Simulation summary

ScCuSi (Pnma)
functional: r2SCAN
Cu quadrupolar coupling magnitude: 7.35 MHz
highest nuclear quadrupole resonance frequency of copper: 4.07 MHz
Si-site Vzz: 2.52 ×10²¹ V/m²
asymmetry parameter η of the Si EFG tensor: 0.20

Zn2GaSiAs4 (I-42m)
functional: r2SCAN
As quadrupolar coupling magnitude: 66.8 MHz
highest nuclear quadrupole resonance frequency of arsenic: 33.4 MHz